DFT results

Formula, Symmetry, lab value, Theory, Remark, Result
RbCu(CO3)2, #148, -, r²SCAN, -, convex hull distance ΔE_hull 16 meV atom⁻¹; atomization energy per atom 5.05 eV per atom; density 3.50 g cm⁻³
Cs3BiPu2Te6, C2/m, -, r2SCAN+rVV10, -, convex hull distance ΔE_hull 4 meV atom⁻¹; atomization energy per atom 3.50 eV per atom; density 6.31 g cm⁻³; E_form (SOC) -1.182 eV per atom
Tl5ICl8, #82, -, r2SCAN+rVV10, -, convex hull distance ΔE_hull 77 meV atom⁻¹; atomization energy per atom 2.66 eV per atom; density 5.70 g cm⁻³; E_form (SOC) -0.908 eV per atom
NaTl2Cr3F12, #12, -, r2SCAN+U, -, convex hull distance ΔE_hull 6 meV atom⁻¹; density 4.95 g cm⁻³; E_form (SOC) -2.814 eV per atom
Na6PoO6, #148, -, r²SCAN, -, convex hull distance ΔE_hull 0.0 meV atom⁻¹; atomization energy per atom 3.48 eV per atom; density 4.16 g cm⁻³; E_form (SOC) -1.450 eV per atom
KCaUCl6, P-31c, -, r2SCAN+U, -, convex hull distance ΔE_hull 33 meV atom⁻¹; density 2.96 g cm⁻³
Ba2In2Si3O10S, #29, Ba2In2Si3O10S (orthorhombic): density 4.837 g/cm³ (calculated from X-ray cell), r²SCAN, -, convex hull distance ΔE_hull 0.0 meV atom⁻¹; atomization energy per atom 5.76 eV per atom; density 4.80 g cm⁻³
Ba4BiPBr2, #10, -, r2SCAN+rVV10, -, convex hull distance ΔE_hull 47 meV atom⁻¹; atomization energy per atom 4.00 eV per atom; density 4.96 g cm⁻³; E_form (SOC) -1.751 eV per atom
Rb2KNp2O7, #2, -, r2SCAN+U, -, convex hull distance ΔE_hull 31 meV atom⁻¹; density 6.30 g cm⁻³
C16H13BN2, #4, -, r2SCAN+rVV10, -, convex hull distance ΔE_hull 155 meV atom⁻¹; atomization energy per atom 5.38 eV per atom; density 1.39 g cm⁻³
C22H32Cl2Cu2N6O10, #2, -, r2SCAN+rVV10, -, convex hull distance ΔE_hull 423 meV atom⁻¹; atomization energy per atom 4.39 eV per atom; density 1.91 g cm⁻³
Ac2CuOsO8, P-1, -, r²SCAN, -, convex hull distance ΔE_hull 46 meV atom⁻¹; atomization energy per atom 5.59 eV per atom; density 8.33 g cm⁻³; E_form (SOC) -2.107 eV per atom
Na2ErYTe4, #10, -, r2SCAN+rVV10, 4f levels left out, convex hull distance ΔE_hull 0.0 meV atom⁻¹; density 5.48 g cm⁻³; E_form (SOC) -1.551 eV per atom
PdSi3P2, #1, -, r²SCAN, -, convex hull distance ΔE_hull 7 meV atom⁻¹; atomization energy per atom 4.43 eV per atom; density 4.07 g cm⁻³
BaZn(SO4)2, #147, -, r²SCAN, -, convex hull distance ΔE_hull 9 meV atom⁻¹; atomization energy per atom 4.68 eV per atom; density 4.10 g cm⁻³
SrZr6O2F22, #186, -, r²SCAN, -, convex hull distance ΔE_hull 0.0 meV atom⁻¹; atomization energy per atom 6.02 eV per atom; density 4.91 g cm⁻³
NaLi2TiBr6, #1, -, r2SCAN+U+rVV10, -, convex hull distance ΔE_hull 25 meV atom⁻¹; density 3.76 g cm⁻³
K3OAt, #221, -, r2SCAN+rVV10, -, convex hull distance ΔE_hull 0.0 meV atom⁻¹; density 3.83 g cm⁻³; E_form (SOC) -1.314 eV per atom
Cu2Sn3Cl8, C2/m, -, r2SCAN+rVV10, -, convex hull distance ΔE_hull 79 meV atom⁻¹; atomization energy per atom 3.20 eV per atom; density 3.77 g cm⁻³; E_form (SOC) -0.952 eV per atom
AgPdSbS3, P212121, -, r²SCAN, -, convex hull distance ΔE_hull 1 meV atom⁻¹; atomization energy per atom 3.39 eV per atom; density 5.28 g cm⁻³; E_form (SOC) -0.326 eV per atom
Al2SnO(BO3)2, #155, -, r²SCAN, -, convex hull distance ΔE_hull 118 meV atom⁻¹; atomization energy per atom 6.16 eV per atom; density 3.05 g cm⁻³; E_form (SOC) -2.594 eV per atom
CsZr2(AsO4)3, #167, -, r²SCAN, -, convex hull distance ΔE_hull 0.0 meV atom⁻¹; atomization energy per atom 5.33 eV per atom; density 4.09 g cm⁻³
CeVBr6, #12, -, r2SCAN+U+rVV10, -, convex hull distance ΔE_hull 99 meV atom⁻¹; density 4.54 g cm⁻³
Rb2BeO2, #12, -, r²SCAN, -, convex hull distance ΔE_hull 13 meV atom⁻¹; atomization energy per atom 4.14 eV per atom; density 3.54 g cm⁻³